Calculated properties

ordered Sn0.25Si0.75 (Pmn2_1, #31) by PET-OMAD-S (machine-learned potential) -> conventional cell volume (8 atoms) 185.1 Å³
PdSn2 (Pm-3m, #221) by r²SCAN -> conventional cell volume 268.4 Å³, number of formula units Z 4, volume per atom 22.37 Å³
ZnCr2O4 (I41/amd) by rigid-ion Morse (force field) (remark: doubtful) -> conventional cell volume (Z = 4) 292.3 Å³
MgAl2GeN4 (I-42m, #121) by SG4 -> conventional cell volume 176.3 Å³, number of formula units Z 2
iridium pernitride (IrN2) (P2_1/c, #14) by HSE06 -> conventional cell volume 107.7 Å³, number of atoms in the cell 12
V2CAs (P6_3/mmc, #194) by optB88-vdW -> conventional cell volume 95.52 Å³, number of atoms in the cell 8
SmIrAl6 (P4/mmm, #123) by PBEsol (remark: not the ground state) -> conventional cell volume (Z = 1) 151.5 Å³, volume per atom 18.94 Å³
AcAg4Cd2 (I4/mmm, #139) by r²SCAN -> conventional cell volume (Z = 2) 303.5 Å³, volume per atom 21.68 Å³
Pd2GeSi (Pmc21) by MACE-MPA-0 (machine-learned potential) -> conventional cell volume (8 atoms) 124.2 Å³
Cd5Mg3S7Te (Cm, #8) by r²SCAN -> conventional cell volume 813.6 Å³, number of formula units Z 2
Rb3LiCo2F9 (P-1, #2) by r2SCAN+U -> conventional cell volume (Z = 1) 204.9 Å³, volume per atom 13.66 Å³
NbAg (R-3m) by PBEsol -> conventional cell volume (hexagonal axes) 102.3 Å³, number of formula units Z 3
ordered Ga0.75Al0.25P0.25As0.75 (Pmm2, #25) by r2SCAN+D4 -> conventional cell volume 175.2 Å³, number of atoms in the cell 8, volume per atom 21.89 Å³
CaTi2SnO6 (Amm2, #38) by r²SCAN -> conventional cell volume (20 atoms) 256.6 Å³
TaNbRu (I4mm, #107) by r²SCAN -> conventional cell volume (Z = 2) 99.05 Å³
TiNb2WN4 (P3m1, #156) by PET-OMAD-S (machine-learned potential) -> conventional cell volume (Z = 1) 81.84 Å³
SnHfO3 (R-3c, #167) by MACE-MPA-0 (machine-learned potential) -> conventional cell volume (hexagonal axes, Z = 6) 420.4 Å³
CdHgZnTe3 (P3m1, #156) by PET-OMAD-S (machine-learned potential) -> conventional cell volume (6 atoms) 193.6 Å³
Be3Ga2Si6O18 (P6/mcc, #192) by PBEsol -> conventional cell volume (58 atoms) 701.2 Å³
Cs2Rb2Li2BiSb (Pm, #6) by r²SCAN -> conventional cell volume 339.4 Å³, number of formula units Z 1, volume per atom 42.42 Å³
lithium niobate-type magnesium titanate by HSE06 -> conventional cell volume (hexagonal axes, Z = 6) 303.7 Å³
LiCd2P2 (I4/mmm, #139) by r2SCAN+rVV10 -> conventional cell volume 207.3 Å³, number of atoms in the cell 10, volume per atom 20.73 Å³
Ti2CuPtAl4 (P4/mmm) by MACE-MPA-0 (machine-learned potential) -> conventional cell volume 119.4 Å³, number of atoms in the cell 8
potassium iodide (KI) (Pm-3m, #221) by LDA -> conventional cell volume 70.93 Å³, number of atoms in the cell 2